Computed values

compound  space group  functional  result
CaO6PtSr3  R-3c, #167  r2SCAN  distance to the convex hull 0.0 meV/atom; E_coh 5.31 eV atom⁻¹; mass density 6.27 g/cm3; formation enthalpy with spin-orbit coupling -2.571 eV atom⁻¹
CmAsO4  I41/a, #88  r2SCAN  distance to the convex hull 0.0 meV/atom; E_coh 5.49 eV atom⁻¹; mass density 8.51 g/cm3; net magnetisation 0.00 μB per formula unit; formation enthalpy with spin-orbit coupling -2.472 eV atom⁻¹